We ran r²SCAN on titanium arsenide in Cmcm, No. 63 and found that its volume of the unit cell is 276.9 Å³ and its number of formula units Z is 8.
When lead manganese oxide (PbMn19O20) in I4/m, No. 87 is calculated with r2SCAN+U, the volume of the unit cell is 907.2 Å³, the number of atoms in the cell is 80 and the volume per atom is 11.34 Å³.
When Hg3Sb2AsP3 in Cm, No. 8 is calculated with r2SCAN+D3(BJ), the volume of the unit cell (Z = 2) is 488.9 Å³.
When intermetallic Hf3Zr in P-6m2, No. 187 is calculated with PET-OMat-S (machine-learned potential), the volume of the unit cell (4 atoms) is 90.59 Å³.
We ran LDA on intermetallic Cd2Zn3Ga3 in R32, No. 155 and found that its volume of the unit cell (hexagonal axes, Z = 3) is 403.5 Å³.
When MgDy in Pm-3m is calculated with PBEsol, the volume of the unit cell (2 atoms) is 53.62 Å³ and the volume per atom is 26.81 Å³.
We ran r²SCAN on CuCdVO4 in Cmcm and found that its volume of the unit cell (Z = 4) is 349.4 Å³.
We ran r²SCAN on gadolinium nickel boride (GdNiB4) in Cmmm, No. 65 and found that its volume of the unit cell (24 atoms) is 234.7 Å³.
When magnesium zinc oxide (MgZn5O6) in P-3m1, No. 164 is calculated with HSEsol, the volume of the unit cell is 113.6 Å³ and the number of formula units Z is 1.
We ran SevenNet-l3i5 (machine-learned potential) on B2 AuMg in Pm-3m and found that its volume of the unit cell is 36.21 Å³, its number of formula units Z is 1 and its volume per atom is 18.10 Å³.
When Rh in Fm-3m is calculated with MS2, the volume of the unit cell (4 atoms) is 54.20 Å³.
We ran PET-MAD-S 1.6 (machine-learned potential) on Ga2NAs in P3m1, No. 156 and found that its volume of the unit cell (16 atoms) is 265.8 Å³.
We ran vdW-DF-C09 on intermetallic LaCdGa2Al4 in P4/mmm, No. 123 and found that its volume of the unit cell is 164.7 Å³ and its number of atoms in the cell is 8.
We ran r²SCAN on K2SeO3 in P-3, No. 147 and found that its volume of the unit cell (Z = 2) is 226.7 Å³.
We ran PET-OMAD-S (machine-learned potential) on Ba2NF in R-3m, No. 166 and found that its volume of the unit cell (hexagonal axes, Z = 3) is 270.3 Å³.
When sodium lithium niobium oxide (NaLiNb2O6) in R3, No. 146 is calculated with PBE, the volume of the unit cell (hexagonal axes) is 353.4 Å³, the number of formula units Z is 3 and the volume per atom is 11.78 Å³.
When lithium gallium tin oxide (LiGaSnO4) in P4_122, No. 91 is calculated with r2SCAN+rVV10, the volume of the unit cell (28 atoms) is 299.3 Å³.
We ran r²SCAN on AgCuMgGeTe4 in I-4 and found that its volume of the unit cell is 481.8 Å³ and its number of formula units Z is 2.
When intermetallic LiLaPdSn in F-43m, No. 216 is calculated with r²SCAN, the volume of the unit cell is 337.3 Å³ and the number of formula units Z is 4.
We ran SevenNet-l3i5 (machine-learned potential) on Ti3Ag3Ir2 in R-3m and found that its volume of the unit cell (hexagonal axes, Z = 3) is 388.7 Å³ and its volume per atom is 16.20 Å³.
When K2NiF4-type distrontium ruthenate is calculated with PBEsol, the volume of the unit cell is 186.1 Å³ and the number of formula units Z is 2.
We ran PBEsol on pyrite-type copper diselenide and found that its volume of the unit cell (Z = 4) is 222.0 Å³ and its volume per atom is 18.50 Å³.
When full-Heusler Rh2LiSi is calculated with AM05, the volume of the unit cell is 186.8 Å³, the number of formula units Z is 4 and the volume per atom is 11.68 Å³.
When Hf2ZrRh in P4/mmm is calculated with PBEsol, the volume of the unit cell is 76.72 Å³ and the number of formula units Z is 1.